compound  space group  functional  result
LiGe  I41/amd  r2SCAN  unit cell volume 376.6 Å³; number of formula units Z 12
SrCo2Si  R-3m  r2SCAN  cell volume V (hexagonal axes, Z = 3) 232.7 Å³; volume per atom 19.39 Å³